formula	space group	theory	remark	net moment [μB per formula unit]
rhombohedral Ag1 Fe6 Sn4	R-3m	WC	another spin order may be lower	12.33
β-SnWO4	-	r²SCAN+rVV10	-	0.00
Mg(ClO4)2	P-3	r²SCAN	-	0.00
monoclinic Ba1 I6 Sr2	C2/c	r²SCAN	-	0.00
cubic Mg4 Mn6 O13	I-43m	r²SCAN	another spin order may be lower	23.99
hexagonal In4 Lu5	P63/mcm	r²SCAN+rVV10	-	0.00
MgReS4	Cmmm	MGGAC	another spin order may be lower	0.93
monoclinic Br1 F1 Nb1 O1	C2	r²SCAN+rVV10	-	0.00
monoclinic B2 Co1 Ni3	C2	GGA-PBE	-	0.37
monoclinic Br6 Cd1 Mn2	C2/m	DFT-LDA	other calculations of this phase find no net moment	10.00
tetragonal As1 Mo2 Si3	P4mm	r²SCAN	-	0.00
triclinic Na1 P2 S6 Yb1	P-1	SCAN	in its own antiferromagnetic order	0.00
triclinic F7 Fe1 Re1	P1	r²SCAN+U+rVV10	the magnetic order is undecided	2.00
RbKNi2F6	P4/mmm	PBE+U	-	0.00
Ir3VO8	Cmmm	revTPSS	another spin order may be lower	0.64
monoclinic F6 Fe1 V1	P21/c	r²SCAN+U	-	0.00